r²SCAN predicts that YF3 (yttrium(III) fluoride) (P63cm) (remark: signs depend on the cell's orientation) has a second-harmonic generation coefficient d33 of 0.02 pm/V and a second-harmonic generation coefficient d31 of -0.01 pm/V. r²SCAN predicts that Sr2RhCu6Zn (C2/m) has an absorption cross section per particle volume (C_abs/V) for a small sphere immersed in water, 400 to 700 nm of 20 μm²/μm³ and an absorption cross section per particle volume (C_abs/V) for a small sphere immersed in water, 700 to 1350 nm of 5.5 μm²/μm³. r2SCAN+rVV10 gives Ba5SrTe6 (C2/m) a number of 5p electrons per barium atom in filled states of 6.0, an occupied Ba 5p band centre relative to the VBM of -12.54 eV, a number of 5s electrons per tellurium atom in filled states of 1.9, an occupied Te 5s band centre relative to the VBM of -9.35 eV, a number of 5p electrons per tellurium atom in filled states of 5.4 and an occupied Te 5p band centre relative to the VBM of -1.01 eV. r2SCAN+U+rVV10 predicts that CsRbMnCl4 (P21/m) has an asymptotic Curie temperature of -2.3 K. r²SCAN gives CaEu2SbO6 (P21/c) a ρλ along the worst axis of 625 ×10⁻¹⁶ Ω m². r2SCAN+rVV10 gives LiIn2PuBr6 (R-3) an absolute value of the spin moment μ_S at the Pu site (SOC included) of 4.63 μB and a net μ_spin (SOC) of 4.86 μB per formula unit. HSE06 gives the (11-20) surface plane of phase II caesium nitrate (outermost layer O (out of 3 O), subsurface O, CsN (out of Cs3N3O2), a half-occupied layer of O and 2 O, from the bulk band edges) a surface EA of 1.65 eV. r²SCAN predicts that Ta4Be2C5 (P-3m1) (wavelength: 633, thickness: 10) has a b* value of 33, a C* (CIE L*C*h) of 33, an α_sol (flat surface) of 39 %, a luminous transmittance in daylight (10 nm film) of 39 %, a hyperbolic bandwidth of 0.00 eV and a 633 nm reflectivity contrast between light polarizations of 5 points. r2SCAN+SOC predicts that holes in GaAl2N3 (Cm) has a thermopower S with 1e+18 carriers/cm³ at 600 K of 755 μV K⁻¹, a thermopower S with 1e+19 carriers/cm³ at 600 K of 557 μV K⁻¹, a thermopower S with 1e+20 carriers/cm³ at 600 K of 361 μV K⁻¹ and a thermopower S with 1e+21 carriers/cm³ at 600 K of 176 μV K⁻¹. r²SCAN predicts that Sc2BiP (R-3m) has a computed SOC-corrected band gap of 0.00 eV. r²SCAN predicts that the (10-10) surface of Ca2LaCu6 (P6/mmm) (ending in CaCu2 over LaCu2) has a surface formation energy of 1.04 J m⁻². HSE06 predicts that cubic barium metastannate (at the r²SCAN equilibrium geometry) has a computed band-gap energy of 2.51 eV. Experiment gives it a band gap of 3.0 eV. HSE06 predicts that a nitrogen interstitial defect in non-crystalline TeO2 (site-averaged) (remark: this method failed its lab check; a learned potential made the glass) has a defect U_eff, charge state 0 of 0.07 eV, a defect U_eff, charge state -1 of 0.82 eV and a defect U_eff, charge state -2 of -1.59 eV. r²SCAN predicts that Mg2LaAs2 (P-3m1) has a lowest zone-centre optic mode frequency (negative when imaginary) of 121.1 cm⁻¹. r2SCAN+U gives NiGa2TeO6 (C2/c) a distance to the convex hull of 57 meV/atom, a theoretical density of 5.91 g/cm3 and a formation energy with SOC of -1.648 eV/atom. r²SCAN predicts that Ag2AuSb (P4/mmm) has a hyperbolic spectral bandwidth Δ(ħω) of 0.00 eV and a mean imaginary dielectric constant ε₂ due to interband transitions at wavelengths of 800 to 2500 nm of 15.